Calculations on Br_i in non-crystalline Zr33.33O66.67 (site-averaged) with HSE06 (remark: this method missed its lab check; a learned potential made the glass) yield a vertical defect level above E_v, charge state 0 to +1 of 0.17 eV, a vertical transition level (0 → +1), depth below the conduction band minimum of 4.98 eV, a vertical defect level above E_v, charge state 0 to -1 of 3.11 eV and a vertical transition level (0 → -1), depth below the conduction band minimum of 2.09 eV.
With HSE06, we obtain for electrons trapped by the film itself in amorphous Y2O3 (mean over sites) (remark: this method missed its lab check; a learned potential made the glass) a vertical defect level above E_v, charge state -1 to 0 of 3.52 eV, a vertical transition level (-1 → 0), depth below the conduction band minimum of 1.68 eV, a vertical defect level above E_v, charge state -2 to -1 of 3.93 eV and a vertical transition level (-2 → -1), depth below the conduction band minimum of 1.26 eV.